First-principles data

| Formula | Space group | Method | Energy offset ΔE to the next same-spin valence band [eV] |
|---|---|---|---|
| CaYV2O6 | Pc | r2SCAN+U | 0.06 |
| LiMn4O8 | P2_12_12_1 | r2SCAN+U | 0.00 |